Calculated properties

| Compound | Symmetry | System | Method | Result |
|---|---|---|---|---|
| RuZn13 | C2/m | 99Ru Mössbauer spectrum | DFT-r2SCAN | Ru IS vs. Ru metal -0.52 mm/s; Ru quadrupole coupling constant -0.12 mm/s; EFG V$_{zz}$ (Ru) -1.60 ×10²¹ V/m²; (V$_{xx}$ − V$_{yy}$)/V$_{zz}$ at the Ru site 0.69 |
| cubic NbCo$_{4}$Ru | F$\bar{4}$3m | 99Ru Mössbauer resonance | DFT-r2SCAN | Ru IS vs. Ru metal -0.18 mm/s; Ru quadrupole coupling constant 0.00 mm/s |
| monoclinic HgPuRuO$_{6}$ | C2/c | 99Ru Mössbauer resonance | DFT-r2SCAN | Ru IS vs. Ru metal -0.03 mm/s; Ru quadrupole coupling constant -0.17 mm/s; EFG V$_{zz}$ (Ru) -2.14 ×10²¹ V/m²; (V$_{xx}$ − V$_{yy}$)/V$_{zz}$ at the Ru site 0.01 |
| triclinic RhRuTe$_{6}$ | P$\bar{1}$ | 99Ru Mössbauer resonance | r²SCAN+rVV10 | Ru IS vs. Ru metal -0.52 mm/s; Ru quadrupole coupling constant -0.19 mm/s; EFG V$_{zz}$ (Ru) -2.48 ×10²¹ V/m²; (V$_{xx}$ − V$_{yy}$)/V$_{zz}$ at the Ru site 0.72 |
| orthorhombic Sc$_{3}$RuPd$_{2}$Ge$_{3}$ | Amm2 | 99Ru Mössbauer resonance | DFT-r2SCAN | Ru IS vs. Ru metal -0.39 mm/s; Ru quadrupole coupling constant -0.23 mm/s; EFG V$_{zz}$ (Ru) -2.99 ×10²¹ V/m²; (V$_{xx}$ − V$_{yy}$)/V$_{zz}$ at the Ru site 0.90 |
| orthorhombic MgRuSn | Imma | 99Ru Mössbauer resonance | DFT-r2SCAN | Ru IS vs. Ru metal -0.53 mm/s; Ru quadrupole coupling constant -0.81 mm/s; EFG V$_{zz}$ (Ru) -10.5 ×10²¹ V/m²; (V$_{xx}$ − V$_{yy}$)/V$_{zz}$ at the Ru site 0.28 |
| rhombohedral CoRuF$_{6}$ | R$\bar{3}$ | 99Ru Mössbauer resonance | DFT-r2SCAN | Ru IS vs. Ru metal -0.39 mm/s; Ru quadrupole coupling constant 1.82 mm/s; EFG V$_{zz}$ (Ru) 23.5 ×10²¹ V/m²; (V$_{xx}$ − V$_{yy}$)/V$_{zz}$ at the Ru site 0.00 |
| monoclinic LaRuIn | C2/m | 99Ru Mössbauer resonance | DFT-r2SCAN | Ru IS vs. Ru metal -0.46 mm/s; Ru quadrupole coupling constant 1.29 mm/s; EFG V$_{zz}$ (Ru) 16.6 ×10²¹ V/m²; (V$_{xx}$ − V$_{yy}$)/V$_{zz}$ at the Ru site 0.69 |
| orthorhombic MgRuZn | Imma | 99Ru Mössbauer resonance | DFT-r2SCAN | Ru IS vs. Ru metal -0.13 mm/s; Ru quadrupole coupling constant 0.55 mm/s; EFG V$_{zz}$ (Ru) 7.07 ×10²¹ V/m²; (V$_{xx}$ − V$_{yy}$)/V$_{zz}$ at the Ru site 0.82 |
| monoclinic Sr$_{2}$HoRuO$_{6}$ | P2$_{1}$/c | 99Ru Mössbauer resonance | DFT-r2SCAN | Ru IS vs. Ru metal 0.08 mm/s; Ru quadrupole coupling constant 0.04 mm/s; EFG V$_{zz}$ (Ru) 0.48 ×10²¹ V/m²; (V$_{xx}$ − V$_{yy}$)/V$_{zz}$ at the Ru site 0.93 |
| Nb5RuPt4 | P4/mmm | 99Ru Mössbauer spectrum | DFT-r2SCAN | Ru IS vs. Ru metal 0.12 mm/s; Ru quadrupole coupling constant 0.46 mm/s; EFG V$_{zz}$ (Ru) 5.89 ×10²¹ V/m²; (V$_{xx}$ − V$_{yy}$)/V$_{zz}$ at the Ru site 0.00 |
| ScRu2Bi | Fm-3m | 99Ru Mössbauer spectrum | DFT-r2SCAN | Ru IS vs. Ru metal -0.74 mm/s; Ru quadrupole coupling constant 0.00 mm/s |
| triclinic C$_{8}$H$_{10}$Cl$_{2}$O$_{2}$Ru | P$\bar{1}$ | 99Ru Mössbauer resonance | r²SCAN+rVV10 | Ru IS vs. Ru metal -0.67 mm/s; Ru quadrupole coupling constant 0.64 mm/s; EFG V$_{zz}$ (Ru) 8.24 ×10²¹ V/m²; (V$_{xx}$ − V$_{yy}$)/V$_{zz}$ at the Ru site 0.56 |
| SrRuP | P4/nmm | 99Ru Mössbauer spectrum | r²SCAN+rVV10 | Ru IS vs. Ru metal -0.38 mm/s; Ru quadrupole coupling constant 0.38 mm/s; EFG V$_{zz}$ (Ru) 4.95 ×10²¹ V/m²; (V$_{xx}$ − V$_{yy}$)/V$_{zz}$ at the Ru site 0.00 |
| tetragonal CaRu$_{2}$B$_{2}$ | I4/mmm | 99Ru Mössbauer resonance | DFT-r2SCAN | Ru IS vs. Ru metal -0.09 mm/s; Ru quadrupole coupling constant 1.31 mm/s; EFG V$_{zz}$ (Ru) 16.9 ×10²¹ V/m²; (V$_{xx}$ − V$_{yy}$)/V$_{zz}$ at the Ru site 0.00 |
| cubic MoFeRuZn | F$\bar{4}$3m | 99Ru Mössbauer resonance | DFT-r2SCAN | Ru IS vs. Ru metal -0.10 mm/s; Ru quadrupole coupling constant 0.07 mm/s; EFG V$_{zz}$ (Ru) 0.86 ×10²¹ V/m²; (V$_{xx}$ − V$_{yy}$)/V$_{zz}$ at the Ru site 0.00 |
| monoclinic Sr$_{8}$Fe$_{2}$Ru$_{2}$O$_{13}$ | C2/m | 99Ru Mössbauer resonance | DFT-r2SCAN | Ru IS vs. Ru metal -0.24 mm/s; Ru quadrupole coupling constant 0.69 mm/s; EFG V$_{zz}$ (Ru) 8.91 ×10²¹ V/m²; (V$_{xx}$ − V$_{yy}$)/V$_{zz}$ at the Ru site 0.61 |
| Y₂RuIrAl | Imm2 | 99Ru nuclear gamma resonance (NGR) spectrum | DFT-r2SCAN | Ru IS vs. Ru metal -0.02 mm/s; Ru quadrupole coupling constant -1.22 mm/s; EFG V$_{zz}$ (Ru) -15.8 ×10²¹ V/m²; (V$_{xx}$ − V$_{yy}$)/V$_{zz}$ at the Ru site 0.29 |
| La8RuPd2C | P2/m | 99Ru Mössbauer spectrum | DFT-r2SCAN | Ru IS vs. Ru metal 0.42 mm/s; Ru quadrupole coupling constant 0.28 mm/s; EFG V$_{zz}$ (Ru) 3.58 ×10²¹ V/m²; (V$_{xx}$ − V$_{yy}$)/V$_{zz}$ at the Ru site 0.03 |